SrAg4In (F-43m, #216), constrained to the SrPt4In lattice | GGA-PBEsol | electron-phonon coupling constant λ: 0.340 | conduction-electron mean free path at room temperature: 8.358 nm
C8H2Mn2O6 (R-3) | r2SCAN+rVV10 | shear elastic modulus: 5.6 GPa | Young's modulus: 15.5 GPa | Poisson ratio: 0.39 | mass per unit volume: 1.09 g cm⁻³ | incompressibility K: 22.1 GPa | universal anisotropy index A^U: 17
tetragonal GeS2 (I-42d, #122), (100) facet | r2SCAN+rVV10 | specific surface energy: 0.7 J/m2
TlHgMnCl5 (C2/c, #15) | r2SCAN+U+rVV10 | effective mass of holes at 8° to the bc-plane normal: 1.2 m0 | hole band mass in a direction inclined at 8° to [001]: 14 m0 | m_h* along b: 33 m0